First-principles data

| compound | symmetry | method | remark | result |
|---|---|---|---|---|
| Th3Tl5 | Cmcm, no. 63 | PET-OMat-S (machine-learned potential) | - | cell volume V (Z = 4) 926.3 Å³ |
| LaRh3B | Pm-3m, no. 221 | PBEsol | - | cell volume V (Z = 1) 76.12 Å³; volume per atom 15.22 Å³ |
| CsLu5Se8 | C2/m | r2SCAN+rVV10 | - | cell volume V 796.3 Å³; number of formula units Z 2 |
| FeCu2 | Fm-3m, no. 225 | PBEsol | - | cell volume V 164.7 Å³; number of atoms in the cell 12 |
| InGaSb2 | P3m1 | MACE-MPA-0 (machine-learned potential) | - | cell volume V 131.6 Å³; number of formula units Z 1 |
| ordered Na0.5Li0.5I3O8 | P-4, no. 81 | PET-OMat-S (machine-learned potential) | - | cell volume V 391.6 Å³; number of atoms in the cell 24; volume per atom 16.32 Å³ |
| Li4Cu | I4/mmm, no. 139 | MACE-MPA-0 (machine-learned potential) | - | cell volume V (10 atoms) 168.2 Å³ |
| Rb2TiBrCl5 | I4mm, no. 107 | PET-OMat-S (machine-learned potential) | - | cell volume V (Z = 2) 556.0 Å³; volume per atom 30.89 Å³ |
| RuCo3GeSi3 | R3, no. 146 | PET-OMat-S (machine-learned potential) | - | cell volume V (hexagonal axes) 285.2 Å³; number of formula units Z 3; volume per atom 11.88 Å³ |
| zincblende AlP | F-43m, no. 216 | GFN1-xTB (tight binding) | - | cell volume V (Z = 4) 172.0 Å³ |
| Hf2IrRh | Fm-3m, no. 225 | rMS-RPBEl | - | cell volume V (16 atoms) 274.2 Å³; volume per atom 17.14 Å³ |
| BaMgCu2 | R3m, no. 160 | SevenNet-l3i5 (machine-learned potential) | - | cell volume V (hexagonal axes) 301.8 Å³; number of formula units Z 3 |
| TiIr2Ga | Fm-3m, no. 225 | HSE06 | - | cell volume V 228.7 Å³; number of atoms in the cell 16; volume per atom 14.30 Å³ |
| SrPrCuSe3 | Pnma, no. 62 | r2SCAN+rVV10 | - | cell volume V 615.4 Å³; number of formula units Z 4 |
| Fe2In3 | P-3m1, no. 164 | PBEsol | - | cell volume V 91.31 Å³; number of formula units Z 1 |
| Zr2TaC2 | C2/c | r²SCAN | - | cell volume V (20 atoms) 295.6 Å³; volume per atom 14.78 Å³ |
| SrPdSn2 | Cmcm, no. 63 | r2SCAN+SOC | - | cell volume V (Z = 4) 420.2 Å³ |
| LaAuCuSn2 | P4/nmm, no. 129 | PBEsol | - | cell volume V 221.3 Å³; number of formula units Z 2 |
| Sr3Ag2Cu2P4 | P-3m1, no. 164 | r²SCAN | - | cell volume V 236.6 Å³; number of atoms in the cell 11 |
| TiMo5 | P2/m, no. 10 | r2SCAN+SOC | - | cell volume V 93.56 Å³; number of atoms in the cell 6 |
| Ca2BiMnO6 | P21/c, no. 14 | r²SCAN | - | cell volume V (Z = 2) 245.0 Å³; volume per atom 12.25 Å³ |
| C4H10N12O8 | C2/c | PET-OMat-S+D3(BJ) (machine-learned potential) | doubtful: it relaxed to a cell whose proportions differ from the given one's by over 8% | cell volume V 1361 Å³; number of atoms in the cell 136; volume per atom 10.01 Å³ |
| VOF2 | Cc | r2SCAN+U | - | cell volume V 196.2 Å³; number of atoms in the cell 16 |
| CsMgAuSeS | C2/m, no. 12 | r²SCAN | - | cell volume V 577.8 Å³; number of atoms in the cell 20 |
| Ti2SbS | R3m | OFR2 | - | cell volume V (hexagonal axes, 12 atoms) 210.1 Å³ |
| SiGe | I-4m2, no. 119 | Tersoff (force field) | - | cell volume V 255.3 Å³; number of formula units Z 6 |
| BaAs | P-62m, no. 189 | PBEsol | - | cell volume V (Z = 6) 417.9 Å³ |
| Mg2PbGeAs4 | I-4, no. 82 | r²SCAN | - | cell volume V (16 atoms) 430.1 Å³ |
| MgZn2S3 | Cmc21, no. 36 | r²SCAN | - | cell volume V (Z = 4) 494.4 Å³; volume per atom 20.60 Å³ |
| MnTiO4 | Cmmm | r2SCAN+U | - | cell volume V (Z = 2) 118.4 Å³ |
| Cd2Hg2S3Se | Amm2 | LDA | - | cell volume V 405.8 Å³; number of formula units Z 2; volume per atom 25.36 Å³ |
| K2CuF4 | P21/c | r²SCAN | - | cell volume V 223.7 Å³; number of formula units Z 2 |